Calculated properties

We ran HSE06 on a neutral interstitial C atom (C_{i}) in Al3Ir2RhZr3 in P31m (27-atom supercell, elemental reference states) (remark: doubtful: it includes the strain energy of another functional's geometry) and found that its formation energy is 0.99 eV. When a neutral missing Hf atom (v_{Hf}) (next to 5 Ge, 5 Hf and 5 Ti) in Ge6Hf5Ti5 in Amm2 (32-atom supercell, elemental reference states) is calculated with r2SCAN, the formation energy is 3.22 eV. We ran r2SCAN on a neutral Sn interstitial (Sn_{i}) in MgSn2Y in I4/mmm (36-atom supercell, elemental reference states) (remark: doubtful) and found that its formation energy is 1.69 eV. When a neutral Cl vacancy (4-fold site) in Sr4OCl6 in P63mc (44-atom cell, from the pure elements) is calculated with PET-OMat-S (machine-learned potential), the formation energy is 4.24 eV. When a neutral missing La atom (v_{La}) (site 1 of 7) in La13Zn2 in P-1 (supercell of 30 atoms, under lanthanum-rich conditions) is calculated with PBEsol, the formation energy is 1.52 eV. When a neutral missing Pd atom (v_{Pd}) (site 3 of 4) in Mg2Pd9Ta in P4/mmm (24-atom supercell, elemental reference states) is calculated with HSE06 (remark: doubtful: it includes the strain energy of another functional's geometry), the formation energy is 1.59 eV. When a neutral missing Ag atom (v_{Ag}) in AgSiY in P-62m (Ag-rich limit) is calculated with r2SCAN, the formation energy is 1.42 eV. When neutral antisite In on the Pd sublattice (In_{Pd}) (site 4 of 5) in InPd12Sb3 in P4/mmm (32-atom supercell, elemental reference states) is calculated with MACE-MPA-0 (machine-learned potential), the formation energy is 0.18 eV. We ran r2SCAN on a neutral missing Te atom (v_{Te}) (site 5 of 6) in CdTe6Zn5 in P3m1 (36-atom supercell, elemental reference states) and found that its formation energy is 3.36 eV. We ran PBEsol on a neutral B interstitial in TiNi2CuAl2 in Amm2 (24-atom cell, from the pure elements) and found that its formation energy is 1.53 eV. We ran r2SCAN on a neutral Ba vacancy in BaErCuS3 in Cmcm (Ba-rich) and found that its formation energy is 5.90 eV. We ran PBEsol on neutral antisite Mo on the Ta sublattice (Mo_{Ta}) in Mo4Ta in I4/mmm (supercell of 25 atoms, under tantalum-rich conditions) and found that its formation energy is 0.72 eV. We ran MACE-MPA-0 (machine-learned potential) on a neutral missing Ga atom (v_{Ga}) (site 1 of 3) in Ga4SiSr2Zn3 in P-4m2 (30-atom supercell, elemental reference states) and found that its formation energy is 1.08 eV. When a neutral missing Co atom (v_{Co}) in C15 Co2Ta in Fd-3m (Co-rich limit) is calculated with r2SCAN, the formation energy is 2.28 eV. When a neutral missing Te atom (v_{Te}) in AgAlTe4Zn2 in I-42m (Te-rich limit) is calculated with r2SCAN+rVV10, the formation energy is 2.87 eV. We ran PBEsol on a neutral Zn vacancy in SnZnGe2O6 in R3 (40-atom cell, from the pure elements) and found that its formation energy is 0.64 eV. When a neutral Te vacancy in Zr2BTe in P63/mmc (32-atom cell, from the pure elements) is calculated with LDA (remark: doubtful: it includes the strain energy of another functional's geometry), the formation energy is 3.83 eV. When a neutral Po interstitial (Po_{i}) in LaPo in Fm-3m (supercell of 32 atoms, under polonium-rich conditions) is calculated with PET-MAD-S 1.6 (machine-learned potential), the formation energy is 1.42 eV. When a neutral Ba vacancy in BaSO4 in Pnma (48-atom cell, from the pure elements) is calculated with optB88-vdW (remark: doubtful: it includes the strain energy of another functional's geometry), the formation energy is 12.46 eV. We ran r2SCAN+SOC on a neutral Zr vacancy (8-fold site) in Zr5Pb3Te in P63/mcm (36-atom cell, from the pure elements) (remark: doubtful: it includes the strain energy of another functional's geometry) and found that its formation energy is 2.42 eV. We ran HSE06 on a neutral Na vacancy in Na6OTe2 in P-3m1 (27-atom cell, from the pure elements) (remark: doubtful: it includes the strain energy of another functional's geometry) and found that its formation energy is 2.67 eV. When a neutral missing Sr atom (v_{Sr}) in Nb2O7Sr2 in C2/m (33-atom supercell, elemental reference states) is calculated with r2SCAN, the formation energy is 11.01 eV. When a neutral missing Ni atom (v_{Ni}) in Mg2Ni9Y in R-3m (Wyckoff 6c, x = 0, y = 0, z = 0.33, nickel-rich) is calculated with r2SCAN, the formation energy is 0.97 eV. We ran r2SCAN on a neutral Si vacancy (site 3 of 5) in SnSi7Ge8 in Pmm2 (32-atom cell, from the pure elements) and found that its formation energy is 2.69 eV. We ran r2SCAN on a neutral missing S atom (v_{S}) in Al4GeS4 in Pa-3 (lattice site 24d, (x, y, z) = (0.09, 0.75, 0.16), μ_S at the S-rich limit) and found that its formation energy is 3.67 eV. When a neutral Zn vacancy (site 3 of 3) in Sr2Zn4GaSn3 in P-4m2 (30-atom cell, from the pure elements) is calculated with HSE06 (remark: doubtful: it includes the strain energy of another functional's geometry), the formation energy is 0.58 eV. When a neutral Bi vacancy in BaMg2Bi2 in I4/mmm (45-atom cell, from the pure elements) is calculated with r2SCAN, the formation energy is 2.69 eV. When a neutral missing O atom (v_{O}) in perovskite LaO3Pd (O-rich limit) is calculated with r2SCAN, the formation energy is 1.51 eV. We ran SevenNet-0 (machine-learned potential) on a neutral Pt-on-As antisite (site 3 of 3) in La2MnPt3As4 in P-4m2 (30-atom cell, from the pure elements) (remark: not the ground state) and found that its formation energy is 0.50 eV. We ran SevenNet-l3i5 (machine-learned potential) on a neutral missing Cu atom (v_{Cu}) (site 2 of 2) in CaCu6Pd6 in C2/m (26-atom supercell, elemental reference states) and found that its formation energy is 1.16 eV. When a neutral missing S atom (v_{S}) in HgMg2S3 in Fdd2 (16b lattice site, (x, y, z) = (0.01, 0.08, 0.88), S-rich chemical potential limit) is calculated with r2SCAN, the formation energy is 2.33 eV. When a neutral Pd interstitial (Pd_{i}) in PdTe in R3m (supercell of 30 atoms, under tellurium-rich conditions) is calculated with r2SCAN, the formation energy is 0.94 eV.